strontium lanthanum oxide SrLaO₄ (C2/m); r²SCAN; cell volume: 386.3 Å³; number of atoms in the cell: 24
titanium silicide Ti₂Si (Fd-3m); DFT-LDA; cell volume (48 atoms): 783.4 Å³; volume per atom: 16.32 Å³
needle-like strontium hafnium selenide; r²SCAN+rVV10; cell volume (Z = 4): 521.2 Å³; volume per atom: 26.06 Å³
titanium tungsten nitride TiWN₂ (P4/mmm); SevenNet-l3i5 (machine-learned potential); cell volume: 39.90 Å³; number of formula units Z: 1
HfZrTiTe₅S (P1); rVV10; cell volume: 264.1 Å³; number of atoms in the cell: 9
ordered In₀.₂₅Ga₀.₇₅N (Amm2); GGA-PBE; cell volume (16 atoms): 204.8 Å³; volume per atom: 12.80 Å³
NiRh2Sn2 (P-6m2); r²SCAN; cell volume: 83.55 Å³; number of formula units Z: 1; volume per atom: 16.71 Å³
cubic antiperovskite Ni₃CuN; r²SCAN; cell volume (5 atoms): 50.70 Å³
Y2InC (R-3m); SevenNet-l3i5 (machine-learned potential); cell volume (hexagonal axes, 12 atoms): 270.5 Å³
mercury tin lead phosphide Hg₂SnPbP₄ (I-4); vdW-DF-C09; cell volume: 417.5 Å³; number of formula units Z: 2
Zr₄SiC₂S (P-6m2); GGA-PBEsol; cell volume: 123.4 Å³; number of formula units Z: 1; volume per atom: 15.43 Å³
SnAg₄In₃ intermetallic (P-6m2); r²SCAN+SOC; cell volume: 171.6 Å³; number of atoms in the cell: 8; volume per atom: 21.46 Å³
Ce3Ag4Sn4 (Immm); r²SCAN; cell volume: 545.8 Å³; number of atoms in the cell: 22
zirconium tantalum carbide ZrTa₂C₃ (Immm); GGA-PBE; cell volume: 140.7 Å³; number of atoms in the cell: 12
hexagonal tricobalt nitride; GGA-PBEsol; cell volume (Z = 2): 73.84 Å³; volume per atom: 9.230 Å³
hafnium tin oxide HfSnO (P3m1); vdW-DF3-opt2; cell volume: 61.44 Å³; number of atoms in the cell: 3; volume per atom: 20.48 Å³